Simulation summary

crystal	symmetry	theory	result
CdAlGeN3	P2_1	r2SCAN	volume of the conventional unit cell 145.5 Å³; number of formula units Z 2
rock-salt SnTe	Fm-3m	PBEsol+SOC	volume of the conventional unit cell 248.7 Å³; number of atoms in the cell 8; volume per atom 31.09 Å³
Ba2Pt	R-3m	rev-vdW-DF2	volume of the conventional unit cell (hexagonal axes) 390.7 Å³; number of formula units Z 3
LaZrCu2Sb2	P-3m1	AM05	volume of the conventional unit cell 126.4 Å³; number of atoms in the cell 6; volume per atom 21.07 Å³
Cs5HBr3F	Cm	PBEsol	volume of the conventional unit cell (20 atoms) 785.3 Å³
PdTe2	Pa-3	MACE-MPA-0 (machine-learned potential)	volume of the conventional unit cell (Z = 4) 300.8 Å³
As2TeSe2	P2_1/c	r2SCAN+rVV10	volume of the conventional unit cell (Z = 4) 552.8 Å³; volume per atom 27.64 Å³
V4Fe2NiPtSn4	I-4	HSE06	volume of the conventional unit cell 397.0 Å³; number of formula units Z 2
Sc4Co	I4/m	PBEsol	volume of the conventional unit cell 200.4 Å³; number of atoms in the cell 10
BaSrNiCu	P6_3mc	r2SCAN	volume of the conventional unit cell (8 atoms) 256.3 Å³
NaAgC2	P4/mmm	PET-OMat-S (machine-learned potential)	volume of the conventional unit cell (Z = 1) 76.70 Å³
Y3RhAl3Ge2	P-62m	PET-OMat-S (machine-learned potential)	volume of the conventional unit cell 179.0 Å³; number of formula units Z 1